PBEsol run on HfMn2Pt9 (P4/mmm), neutral Pt vacancy (site 2 of 4), 24-atom cell finished: D(E) averaged from about 0.4 eV below to about 0.4 eV above EF = 0.688 states/eV per atom, spin polarization near EF = 31.84 %, net spin magnetization integrated over the cell = 16.39 μ_B, largest atomic spin magnetic moment = 3.856 μ_B
r2SCAN run on RuRh2In3 (I4/mmm), I4/mmm order with 56% unlike pairs (remark: doubtful: the average over energy may be far from the value at the Fermi level itself, and can even change the other way) finished: D(E) averaged from about 0.4 eV below to about 0.4 eV above EF = 0.305 states/eV per atom
AM05 run on Ti₅Nb₃N₈ (P1̄) finished: D(E) averaged from about 0.4 eV below to about 0.4 eV above EF = 0.449 states/eV per atom
r2SCAN run on Cu2ZnSnSeTe3 (Ama2) finished: D(E) averaged from about 0.4 eV below to about 0.4 eV above EF = 0.128 states/eV per atom
HSE06 run on MnNi₂Al₄ (R3̄m), point defect Ag(Ni), 1 in every 8 substituted (remark: doubtful: the cells may be in different spin or electronic states, so their differences needn't come from the stated change) finished: D(E) averaged from about 0.4 eV below to about 0.4 eV above EF = 0.215 states/eV per atom, spin polarization near EF = 10.65 %, net spin magnetization integrated over the cell = 10.76 μ_B
MS1 run on LaPtCu4 (F-43m) finished: D(E) averaged from about 0.4 eV below to about 0.4 eV above EF = 0.454 states/eV per atom
LDA run on NiAlCl₆ (C2/m), under biaxial strain of +4.5% in the (100) plane, other dimensions fixed finished: D(E) averaged from about 0.4 eV below to about 0.4 eV above EF = 0.391 states/eV per atom, spin polarization near EF = 55.81 %, largest atomic spin magnetic moment = 0.633 μ_B
LDA run on C₁₈H₁₂AuS₁₂ (P1̄) finished: D(E) averaged from about 0.4 eV below to about 0.4 eV above EF = 0.131 states/eV per atom
r2SCAN run on Y₃ScGa₂Se₆ (Cm), (100) biaxial strain, ε = +0.8% finished: D(E) averaged from about 0.4 eV below to about 0.4 eV above EF = 0.465 states/eV per atom, strain-induced change in total energy = 0.958 meV/atom, direction-averaged in-plane stress σip (positive for tension) = 0.807 GPa
optB88-vdW run on Zn2GaAl (C2/m) finished: D(E) averaged from about 0.4 eV below to about 0.4 eV above EF = 0.315 states/eV per atom
LDA run on TiMo₃Te₈ (Pmm2) finished: D(E) averaged from about 0.4 eV below to about 0.4 eV above EF = 0.468 states/eV per atom
PBEsol run on Sr3FeCu2O9 (P-3), neutral Cu vacancy, 45-atom cell finished: D(E) averaged from about 0.4 eV below to about 0.4 eV above EF = 0.595 states/eV per atom, spin polarization near EF = -20.09 %, net spin magnetization integrated over the cell = 13.1 μ_B, largest atomic spin magnetic moment = 2.146 μ_B
vdW-DF2 run on HfTiSe₂Te₂ (P3m1), point defect P(Te) (site 2 of 4), 1 in every 12 substituted finished: D(E) averaged from about 0.4 eV below to about 0.4 eV above EF = 0.347 states/eV per atom
r2SCAN run on Pt5Ga3 (Pbam), -1% uniaxial strain along [001] finished: D(E) averaged from about 0.4 eV below to about 0.4 eV above EF = 0.274 states/eV per atom, strain-induced change in total energy = 0.584 meV/atom, uniaxial stress (tension positive) = -1.304 GPa
r2SCAN run on Ca₃Cu₈Ga₃ (P1̄), point defect Sc(Ca) (15-fold site), 1 in every 6 substituted finished: D(E) averaged from about 0.4 eV below to about 0.4 eV above EF = 0.414 states/eV per atom
HSE06 run on VMo (P4/nmm), 2 + 2 superlattice finished: D(E) averaged from about 0.4 eV below to about 0.4 eV above EF = 0.686 states/eV per atom